Simulation summary

Compound	Symmetry	Method	Remark	Net moment [μB/formula unit]
Co1 In1 Si1 Sr6	Immm	DFT-r2SCAN	-	2.75
Np1 O6 Tl2	Pbcn	DFT-r2SCAN	the magnetic order is undecided	0.00
Cu2 Hf3 Zn1	P4/mmm	DFT-r2SCAN	another spin order may be lower	1.61
Os1 Pd1 Sc2	Fm$\bar{3}$m	r2SCAN+rVV10	-	0.00
Ga1 La1 Sr1	Cmcm	r2SCAN+rVV10	-	0.89
Fe1 Ni2 O3	P$\bar{3}$m1	DFT-r2SCAN	another spin order may be lower	8.00
MnSbO4	P2/c	DFT-HSE06	other calculations of this phase find no net moment	4.00
Ba1 Lu1 Mn2 O5	P4/nmm	DFT-r2SCAN	-	0.00
Ga3 Y1 Zr1	Cmmm	DFT-r2SCAN	-	0.00
Ni5 Pt1	Pmmm	DFT (LDA)	another spin order may be lower	3.49
γ-CuBr	F-43m	r2SCAN+rVV10	-	0.00
Mg2 N3 Nb1	Amm2	DFT-r2SCAN	-	0.00
CsKAs	P4/mbm	r2SCAN+rVV10	-	0.00
alpha-MnMoO$_4$	C2/m	RPBE	in its own antiferromagnetic order	0.00
NaMnF3	Pm-3m	DFT-r2SCAN	not the ground state	5.0
B2 Cu5 O10 Sn1	P2$_1$/c	DFT-r2SCAN	-	1.00
Nb2Mn4FeCo	P1	DFT-PBE	another spin order may be lower	4.99
F8 Np2 Rb1	C2/m	DFT-r2SCAN	-	7.00
C1 Hf3 Sb1	Cmcm	DFT-r2SCAN	-	0.00
RuAg2	Fm-3m	DFT-PBE	another spin order may be lower	1.84
Ga1 La3 S6 Se1 Zn1	P6$_3$	r2SCAN+rVV10	-	0.00
Ge1 Mn2 Pd2 Si3 Sr2	C2	DFT-r2SCAN	another spin order may be lower	7.13
Fe2 O14 P4 Ra1	P$\bar{1}$	r2SCAN+U	-	0.00
Hf1 Se6 V2	C2/m	DFT-HSE06	-	2.44
Hg2 Mg1 Pt4 Zn1	P4/mmm	DFT-r2SCAN	-	0.00
F16 Mg3 Ni1 Sr4	Cm	PBE+U	another spin order may be lower	1.99
As1 Nb1 V1	P$\bar{6}$2m	DFT-r2SCAN	-	0.00
Au1 Cu1	I4$_1$/amd	DFT-r2SCAN	-	0.00
Ag1 H1 S1	P2$_1$3	DFT-r2SCAN	-	0.00
Fe1 Pt2 Zr1	C2/m	SCAN+rVV10	another spin order may be lower	2.16
K1 Sb2	C2/m	DFT-r2SCAN	-	0.00
Bi1 Ce1 Te1	P4/nmm	DFT-r2SCAN	another spin order may be lower	0.95